Within SevenNet-0 (machine-learned potential), rhombohedral CaIn2PbBr6 (space group R3, no. 146) is found to have a formation energy of -1.3 eV/atom.
BaPdZnSi2 (space group I-4m2) was studied in DFT-r2SCAN, where its formation energy equals -0.5 eV/atom.
tetragonal Cr3Ni12Al (space group P4/mmm, no. 123) was studied in DFT-r2SCAN, where its formation energy equals -0.1 eV/atom.
Within r2SCAN+D3, DyNiSb (space group F-43m) is found to have a formation energy of -1.0 eV/atom.
Within BEEF-vdW, ZrPdPtSi2 (space group I-4m2) is found to have a formation energy of -0.8 eV/atom.
orthorhombic Hf3NiRh2Ga2Al (space group Amm2, no. 38) was studied in DFT-r2SCAN, where its formation energy equals -0.8 eV/atom.
Ga2AlIn2N5 (space group R3m) was studied in r2SCAN+SOC, where its formation energy equals -0.5 eV/atom.
Within MACE-MPA-0 (machine-learned potential), orthorhombic Pt2Cu3Ni3 (space group Fmmm, no. 69) is found to have a formation energy of -0.1 eV/atom.
Within DFT-r2SCAN, tetragonal SrMg2Al2 (space group I4/mmm, no. 139) is found to have a formation energy of -0.2 eV/atom.
hexagonal Sc3CoSn3Ge2 (space group P-62m, no. 189) was studied in PET-OMat-S (machine-learned potential), where its formation energy equals -0.4 eV/atom.
Within r2SCAN+rVV10, orthorhombic iridium hexafluoride is found to have a formation energy of -1.6 eV/atom. Experiment gives IrF6 (Pnma) a formation enthalpy of -580 kJ/mol, or -0.859 eV/atom (orthorhombic).
Ca2La2Ir (space group P4/mmm) was studied in mBEEF, where its formation energy equals -0.4 eV/atom.
orthorhombic Sc2Nb3Si4 (space group Cmcm, no. 63) was studied in DFT-r2SCAN, where its formation energy equals -0.7 eV/atom.
Within DFT-r2SCAN, SrHf2F11 (space group Ibam) is found to have a formation energy of -3.8 eV/atom.
trigonal BeHg2Se2Te (space group P3m1, no. 156) was studied in DFT (LDA) (remark: doubtful: it includes the strain energy of another functional's geometry), where its formation energy equals -0.3 eV/atom.
orthorhombic Au4Ge (space group Cmmm, no. 65) was studied in DFT-r2SCAN, where its formation energy equals 0.1 eV/atom.
Mg6Pd5As (space group Immm) was studied in DFT-r2SCAN, where its formation energy equals -0.7 eV/atom.
Within DFT-r2SCAN, monoclinic PbSb2Te4 (space group C2/m, no. 12) (without spin polarization) is found to have a formation energy of -0.2 eV/atom.
monoclinic NbV2Se4 (space group C2/m, no. 12) was studied in DFT-r2SCAN, where its formation energy equals -1.0 eV/atom.
Within DFT-r2SCAN, SrNiSn2Ge (space group I4mm) is found to have a formation energy of -0.4 eV/atom.
Ni8Cu (space group I4/mmm) was studied in DFT-r2SCAN, where its formation energy equals 0.0 eV/atom.
Within DFT-r2SCAN, tetragonal MnCoSn4 (space group I422, no. 97) is found to have a formation energy of 0.1 eV/atom.
Within DFT-r2SCAN, orthorhombic YNi2In4 (space group Pnma, no. 62) is found to have a formation energy of -0.4 eV/atom.
orthorhombic IrCo5Al6 (space group Cmmm, no. 65) was studied in DFT-PBEsol, where its formation energy equals -0.7 eV/atom.
Ca4Y4Mn3SnNb4O24 (space group P1) was studied in DFT-r2SCAN, where its formation energy equals -3.0 eV/atom.
Within r2SCAN+rVV10, hexagonal LaPuCl6 (space group P-6, no. 174) is found to have a formation energy of -2.7 eV/atom.
TlPaO3 (space group Pm-3m) was studied in DFT-HSE06, where its formation energy equals -2.8 eV/atom.
Within r2SCAN+rVV10, NaPb2CeTe4 (space group P2/m) is found to have a formation energy of -1.0 eV/atom.
orthorhombic PrNiGe3 (space group Cmmm, no. 65) was studied in DFT-r2SCAN, where its formation energy equals -0.6 eV/atom.
tetragonal LaTaN2Se (space group P4mm, no. 99) was studied in DFT-r2SCAN, where its formation energy equals -1.6 eV/atom.
monoclinic Cu6Zn2Ga (space group C2/m, no. 12) was studied in DFT-r2SCAN, where its formation energy equals -0.1 eV/atom.
TiFeAs (space group P-62m) was studied in DFT-HSE06 (remark: doubtful: it includes the strain energy of another functional's geometry), where its formation energy equals -0.3 eV/atom.